DFT results

Ga2Al2SbAs3 (space group Amm2) / GFN1-xTB (tight binding) / volume of the unit cell: 382.5 Å³ / number of atoms in the cell: 16
Ga5NP2As2 (space group R3m) / GFN1-xTB (tight binding) / volume of the conventional unit cell (hexagonal axes): 635.5 Å³ / number of atoms in the cell: 30
FeAlGa (space group Fdd2) / DFT-PBEsol / unit cell volume (24 atoms): 301.0 Å³
Rh2TiGa (space group Fm-3m) / DFT-r2SCAN / unit cell volume (Z = 4): 224.8 Å³
C18H12Br2F4N2 (space group P-1) / r²SCAN+rVV10 / volume of the unit cell (Z = 1): 429.4 Å³
SnSiO4 (space group P21) / DFT-PBE / volume of the conventional unit cell: 199.8 Å³ / number of formula units Z: 2
MgRuO3 (space group P6_322) / DFT-r2SCAN / cell volume V (Z = 2): 108.9 Å³
Ba4RhO (space group Cmcm) / DFT-r2SCAN / cell volume V (Z = 4): 924.2 Å³
NdOs2Si2 (space group I4/mmm) / DFT-r2SCAN / cell volume V (10 atoms): 173.7 Å³
ZrAu2 (space group I4/mmm) / rVV10 / unit cell volume (6 atoms): 117.5 Å³ / volume per atom: 19.59 Å³
YCo4B4 (space group P4_2/n) / DFT-r2SCAN / conventional cell volume (Z = 2): 180.2 Å³
TaRhAu (space group I4mm) / DFT-PBEsol / unit cell volume (6 atoms): 96.05 Å³
LaNi2Si2 (space group I4/mmm) / DFT-r2SCAN / unit cell volume: 162.9 Å³ / number of atoms in the cell: 10
BiSbCr2O6 (space group R3) / DFT-PBE / cell volume V (hexagonal axes, 30 atoms): 385.6 Å³ / volume per atom: 12.85 Å³
Na(O2)2 (space group C2/m) / DFT-HSE06 / volume of the unit cell: 139.3 Å³ / number of atoms in the cell: 10
YRu3AlSn (space group P-6m2) / DFT (LDA) / volume of the conventional unit cell: 105.8 Å³ / number of formula units Z: 1 / volume per atom: 17.63 Å³
Mo2RhAl (space group P4/mmm) / DFT (LDA) / conventional cell volume: 57.12 Å³ / number of formula units Z: 1
orthorhombic iron disilicide / DFT-PBE / volume of the unit cell: 599.5 Å³ / number of formula units Z: 16 / volume per atom: 12.49 Å³
Y4P3S (space group I4/mmm) / r²SCAN+rVV10 / volume of the conventional unit cell: 355.8 Å³ / number of atoms in the cell: 16
MgZr3N4 (space group I4/mmm) / DFT-r2SCAN / cell volume V (16 atoms): 186.8 Å³ / volume per atom: 11.67 Å³
NbMoCo3Al3 (space group Pmm2) / DFT-HSE06 / unit cell volume (Z = 1): 111.9 Å³ / volume per atom: 13.99 Å³
Ti2SSe2Te (space group P3m1) / rVV10 / unit cell volume: 141.6 Å³ / number of formula units Z: 1
Nb8BC3 (space group C2/m) / DFT-PBEsol / unit cell volume: 333.0 Å³ / number of atoms in the cell: 24 / volume per atom: 13.87 Å³
Ca2SiAl (space group Cmcm) / DFT-PBEsol / volume of the conventional unit cell (Z = 4): 362.4 Å³ / volume per atom: 22.65 Å³